Calculated properties

formula	symmetry	functional	remark	result
AuCa2In7	P-4m2, #115	r2SCAN	-	states at Fermi level with spin-orbit coupling 0.20 per eV per atom
Sr8CaCu4Re3O24	Pm-3m	HSE06	-	calculated band gap 2.11 eV
O3RhY	Pnma, #62	r2SCAN	without LO-TO splitting	highest zone-center phonon frequency 618 cm-1
Cd3P2O8	P-1	HSE06	-	bulk modulus 62 GPa